{"compound": "PdAgO2", "space_group": "#47", "method": "DFT (r2SCAN)", "conventional cell volume (Z = 1) [Å³]": 54.51, "volume per atom [Å³]": 13.63}
{"compound": "BiCdSe2Br", "space_group": "#62", "method": "r2SCAN+rVV10", "conventional cell volume [Å³]": 541.2, "number of formula units Z": 4, "volume per atom [Å³]": 27.06}
{"compound": "Sr2PdPt5Al4", "space_group": "#65", "method": "DFT (r2SCAN)", "conventional cell volume [Å³]": 438.4, "number of atoms in the cell": 24, "volume per atom [Å³]": 18.27}
{"compound": "CrMoC2", "space_group": "#187", "method": "MACE-MPA-0 (machine-learned potential)", "conventional cell volume [Å³]": 37.81, "number of atoms in the cell": 4}
{"compound": "Sr4CrRuO8", "space_group": "#65", "method": "r2SCAN+U", "conventional cell volume [Å³]": 375.5, "number of atoms in the cell": 28}
{"compound": "Nb2PtAl3", "space_group": "#65", "method": "DFT (PBEsol)", "conventional cell volume [Å³]": 188.3, "number of atoms in the cell": 12}
{"compound": "Nd10OSe14", "space_group": "I41/acd", "method": "HSEsol", "conventional cell volume (Z = 8) [Å³]": 4946, "volume per atom [Å³]": 24.73}
{"compound": "WMo3S4Se4", "space_group": "P3m1", "method": "PET-OMAD-S+D3(BJ) (machine-learned potential)", "conventional cell volume [Å³]": 209.6, "number of formula units Z": 1}
{"compound": "MnIrCo4", "space_group": "#216", "method": "DFT (PBEsol)", "conventional cell volume (24 atoms) [Å³]": 279.6}
{"compound": "In2GaAlSb3As", "space_group": "#1", "method": "DFT (PBEsol)", "conventional cell volume [Å³]": 239.0, "number of formula units Z": 1}
{"compound": "Sr2AuCuAs2", "space_group": "#187", "method": "BLYP", "conventional cell volume [Å³]": 153.4, "number of atoms in the cell": 6, "volume per atom [Å³]": 25.56}
{"compound": "TaPt3S3Se5", "space_group": "#156", "method": "r2SCAN+D3(BJ)", "conventional cell volume [Å³]": 249.6, "number of atoms in the cell": 12}
{"compound": "pyrite-type iridium(IV) oxide", "method": "DFT (r2SCAN)", "conventional cell volume [Å³]": 116.5, "number of atoms in the cell": 12}
{"compound": "HfTiIr2", "space_group": "#74", "method": "optB88-vdW", "conventional cell volume [Å³]": 261.6, "number of formula units Z": 4}
{"compound": "VRh2Pd2", "space_group": "#65", "method": "DFT (r2SCAN)", "conventional cell volume (Z = 4) [Å³]": 279.4}
{"compound": "In2CuSn", "space_group": "P3m1", "method": "PET-OMat-S (machine-learned potential)", "remark": "doubtful: it relaxed to a cell whose proportions differ from the given one's by over 8%", "conventional cell volume [Å³]": 94.78, "number of formula units Z": 1, "volume per atom [Å³]": 23.69}
{"compound": "Ba3ZrTi2O9", "space_group": "Amm2", "method": "PET-MAD-S 1.6 (machine-learned potential)", "conventional cell volume [Å³]": 405.5, "number of atoms in the cell": 30}
{"compound": "FeCrO2(OH)2", "space_group": "#4", "method": "r2SCAN+U", "conventional cell volume (16 atoms) [Å³]": 129.3}
{"compound": "AlInB4SbAs5", "space_group": "Cm", "method": "DFT (PBEsol)", "conventional cell volume (Z = 2) [Å³]": 424.4}
{"compound": "TaW2Re4", "space_group": "#107", "method": "DFT (r2SCAN)", "conventional cell volume [Å³]": 218.0, "number of atoms in the cell": 14}
{"compound": "strontium digallide (SrGa2)", "space_group": "#191", "method": "DFT (PBEsol)", "conventional cell volume (Z = 1) [Å³]": 75.15, "volume per atom [Å³]": 25.05}
{"compound": "In2CO", "space_group": "P3m1", "method": "DFT (r2SCAN)", "conventional cell volume [Å³]": 65.90, "number of atoms in the cell": 4, "volume per atom [Å³]": 16.47}
{"compound": "K2NaIrBr6", "space_group": "R-3", "method": "r2SCAN+rVV10", "conventional cell volume (hexagonal axes, 30 atoms) [Å³]": 866.7}
{"compound": "CaGa2B2O7", "space_group": "#63", "method": "DFT (r2SCAN)", "conventional cell volume [Å³]": 528.0, "number of atoms in the cell": 48}
{"compound": "Cu3O2(SO4)", "space_group": "#4", "method": "DFT (r2SCAN)", "conventional cell volume [Å³]": 222.4, "number of formula units Z": 2, "volume per atom [Å³]": 11.12}
{"compound": "barium digermanide (BaGe2)", "space_group": "#164", "method": "DFT (PBEsol)", "conventional cell volume (Z = 1) [Å³]": 80.69}
{"compound": "LuIr7", "space_group": "#225", "method": "DFT (r2SCAN)", "conventional cell volume (Z = 4) [Å³]": 477.4}
{"compound": "Ga2AlP3", "space_group": "#156", "method": "PET-OMat-S (machine-learned potential)", "conventional cell volume (Z = 1) [Å³]": 125.2}
{"compound": "KScC2O6", "space_group": "#148", "method": "DFT (PBEsol)", "conventional cell volume (hexagonal axes, Z = 3) [Å³]": 383.2}
{"compound": "La2MnCoSn2", "space_group": "P-4m2", "method": "MACE-MPA-0 (machine-learned potential)", "conventional cell volume (6 atoms) [Å³]": 152.5, "volume per atom [Å³]": 25.42}
{"compound": "Hf5Mn4Ru", "space_group": "#123", "method": "DFT (PBEsol)", "conventional cell volume (10 atoms) [Å³]": 154.3}
{"compound": "sodium hydride (NaH)", "space_group": "#225", "method": "DFT (r2SCAN)", "conventional cell volume [Å³]": 110.2, "number of formula units Z": 4}